HSE06 predicts that Mo2As3P [P1] (remark: doubtful: it includes the strain energy of another functional's geometry) has an alloy formation enthalpy from the Cmc21 parent compounds MoP2 and MoAs2 of 20.36 meV atom⁻¹.